Calculated properties

We ran r²SCAN on La4RhSi [C2/c] and found that its energy above hull is 70 meV/atom, its cohesive energy is 4.86 eV/atom, its states at Fermi level is 0.74 per eV per atom, its unenhanced Sommerfeld coefficient is 10.44 mJ/(mol K²) and its density is 6.55 g/cm³.
When Co2Ni5Ir2 [P-1] is calculated with r²SCAN, the energy above hull is 43 meV/atom, the cohesive energy is 5.20 eV/atom, the states at Fermi level is 1.02 per eV per atom, the unenhanced Sommerfeld coefficient is 21.60 mJ/(mol K²), the density is 12.68 g/cm³ and the formation energy with spin-orbit coupling is 0.017 eV/atom.
We ran r²SCAN on Sr<sub>2</sub>Au<sub>3</sub>Ga<sub>4</sub>Sb [P-4m2] and found that its energy above hull is 68 meV/atom, its cohesive energy is 3.36 eV/atom, its states at Fermi level is 0.31 per eV per atom, its unenhanced Sommerfeld coefficient is 7.4 mJ/(mol K²), its density is 8.68 g/cm³ and its formation energy with spin-orbit coupling is -0.601 eV/atom.
We ran r²SCAN on SrMgSn<sub>6</sub> [Amm2] and found that its energy above hull is 139 meV/atom, its cohesive energy is 3.02 eV/atom, its states at Fermi level is 0.42 per eV per atom, its unenhanced Sommerfeld coefficient is 8.00 mJ/(mol K²), its density is 5.91 g/cm³ and its formation energy with spin-orbit coupling is -0.136 eV/atom.
When Y2SnN [R-3m] is calculated with r²SCAN, the energy above hull is 111 meV/atom, the cohesive energy is 5.37 eV/atom, the states at Fermi level is 0.27 per eV per atom, the unenhanced Sommerfeld coefficient is 2.52 mJ/(mol K²), the density is 6.20 g/cm³ and the formation energy with spin-orbit coupling is -1.296 eV/atom.
When Ca<sub>3</sub>Sb<sub>4</sub> [Cmcm] is calculated with r2SCAN+rVV10, the energy above hull is 56 meV/atom, the cohesive energy is 3.43 eV/atom, the states at Fermi level is 0.39 per eV per atom, the unenhanced Sommerfeld coefficient is 6.44 mJ/(mol K²), the density is 4.91 g/cm³ and the formation energy with spin-orbit coupling is -0.882 eV/atom.
We ran r²SCAN on Sc<sub>5</sub>ZrZn<sub>6</sub> [Cmmm] and found that its energy above hull is 9 meV/atom, its cohesive energy is 3.27 eV/atom, its states at Fermi level is 0.67 per eV per atom, its unenhanced Sommerfeld coefficient is 19.0 mJ/(mol K²) and its density is 5.31 g/cm³.
We ran r²SCAN on ScCu<sub>2</sub>In [P6<sub>3</sub>/mmc] and found that its energy above hull is 40 meV/atom, its cohesive energy is 3.88 eV/atom, its states at Fermi level is 0.57 per eV per atom, its unenhanced Sommerfeld coefficient is 5.40 mJ/(mol K²) and its density is 7.10 g/cm³.
We ran r2SCAN+U+rVV10 on KSrMn<sub>2</sub>Br<sub>8</sub> [P-3] and found that its energy above hull is 152 meV/atom, its states at Fermi level is 0.80 per eV per atom, its unenhanced Sommerfeld coefficient is 22.7 mJ/(mol K²) and its density is 3.57 g/cm³.
We ran r²SCAN on Fe<sub>3</sub>Si [Immm] and found that its energy above hull is 33 meV/atom, its cohesive energy is 4.85 eV/atom, its states at Fermi level is 0.51 per eV per atom, its unenhanced Sommerfeld coefficient is 4.80 mJ/(mol K²) and its density is 7.09 g/cm³. In experiments on Fe3Si (Fm-3m), the density is 7.24 g/cm³ (X-ray).
When Y<sub>6</sub>GaAl<sub>2</sub> [Immm] is calculated with r²SCAN, the energy above hull is 43 meV/atom, the cohesive energy is 4.22 eV/atom, the states at Fermi level is 0.52 per eV per atom, the unenhanced Sommerfeld coefficient is 11.16 mJ/(mol K²) and the density is 4.39 g/cm³.
We ran r²SCAN on Fr<sub>4</sub>Pa<sub>3</sub>Si<sub>4</sub>O<sub>17</sub> [C2/m] and found that its energy above hull is 0.0 meV/atom, its states at Fermi level is 0.38 per eV per atom, its unenhanced Sommerfeld coefficient is 25.2 mJ/(mol K²), its density is 6.35 g/cm³ and its formation energy with spin-orbit coupling is -3.171 eV/atom.
When Y<sub>2</sub>Ni<sub>4</sub>AgGe<sub>3</sub> [P-4m2] is calculated with r²SCAN, the energy above hull is 70 meV/atom, the cohesive energy is 4.69 eV/atom, the states at Fermi level is 0.63 per eV per atom, the unenhanced Sommerfeld coefficient is 14.9 mJ/(mol K²) and the density is 7.57 g/cm³.
We ran r²SCAN on Ca<sub>3</sub>Al [Cmcm] and found that its energy above hull is 45 meV/atom, its cohesive energy is 2.58 eV/atom, its states at Fermi level is 0.52 per eV per atom, its unenhanced Sommerfeld coefficient is 4.88 mJ/(mol K²) and its density is 1.75 g/cm³. Experimentally, Ca3Al (amorphous) has a Sommerfeld coefficient of 2.54 ×10⁻⁴ k_B/K per atom (low-temperature specific heat) and a density of 1.8 g/cm³.
When MnSn [P6<sub>3</sub>/mmc] is calculated with r²SCAN, the energy above hull is 65 meV/atom, the cohesive energy is 3.23 eV/atom, the states at Fermi level is 0.36 per eV per atom, the unenhanced Sommerfeld coefficient is 1.68 mJ/(mol K²), the density is 6.94 g/cm³ and the formation energy with spin-orbit coupling is 0.013 eV/atom.
We ran r²SCAN on MnRh<sub>5</sub> [P4/mmm] and found that its energy above hull is 32 meV/atom, its cohesive energy is 5.20 eV/atom, its states at Fermi level is 1.02 per eV per atom, its unenhanced Sommerfeld coefficient is 14.40 mJ/(mol K²) and its density is 11.53 g/cm³.
When Ta<sub>2</sub>Fe<sub>3</sub>Pt<sub>4</sub> [C2/m] is calculated with r²SCAN, the energy above hull is 68 meV/atom, the cohesive energy is 6.32 eV/atom, the states at Fermi level is 0.52 per eV per atom, the unenhanced Sommerfeld coefficient is 11.16 mJ/(mol K²), the density is 16.44 g/cm³ and the formation energy with spin-orbit coupling is -0.472 eV/atom.
We ran r²SCAN on Gd6BiO12 [R-3] and found that its energy above hull is 4 meV/atom, its cohesive energy is 6.34 eV/atom, its states at Fermi level is 0.35 per eV per atom, its unenhanced Sommerfeld coefficient is 15.8 mJ/(mol K²), its density is 8.12 g/cm³ and its formation energy with spin-orbit coupling is -3.132 eV/atom.
When SrLaMg [I4mm] is calculated with r²SCAN, the energy above hull is 92 meV/atom, the cohesive energy is 2.47 eV/atom, the states at Fermi level is 0.85 per eV per atom, the unenhanced Sommerfeld coefficient is 6.03 mJ/(mol K²) and the density is 3.60 g/cm³.
We ran r2SCAN+rVV10 on Cs5Bi2Te5 [C2/m] and found that its energy above hull is 78 meV/atom, its cohesive energy is 2.67 eV/atom, its states at Fermi level is 0.07 per eV per atom, its unenhanced Sommerfeld coefficient is 2.2 mJ/(mol K²), its density is 4.97 g/cm³ and its formation energy with spin-orbit coupling is -0.871 eV/atom.
When YSc2Zr [Amm2] is calculated with r²SCAN, the energy above hull is 92 meV/atom, the cohesive energy is 4.38 eV/atom, the states at Fermi level is 1.36 per eV per atom, the unenhanced Sommerfeld coefficient is 12.80 mJ/(mol K²) and the density is 4.31 g/cm³.
We ran r²SCAN on TiNb14V [P4/mmm] and found that its energy above hull is 22 meV/atom, its cohesive energy is 6.20 eV/atom, its states at Fermi level is 1.28 per eV per atom, its unenhanced Sommerfeld coefficient is 48.5 mJ/(mol K²) and its density is 8.18 g/cm³.
We ran r²SCAN on SrNi<sub>2</sub>Si<sub>2</sub> [Cmcm] and found that its energy above hull is 0.0 meV/atom, its cohesive energy is 4.67 eV/atom, its states at Fermi level is 0.35 per eV per atom, its unenhanced Sommerfeld coefficient is 4.10 mJ/(mol K²) and its density is 4.82 g/cm³.
We ran r²SCAN on La<sub>2</sub>MgPd<sub>3</sub>Al<sub>4</sub> [P-4m2] and found that its energy above hull is 72 meV/atom, its cohesive energy is 4.34 eV/atom, its states at Fermi level is 0.73 per eV per atom, its unenhanced Sommerfeld coefficient is 17.2 mJ/(mol K²) and its density is 5.88 g/cm³.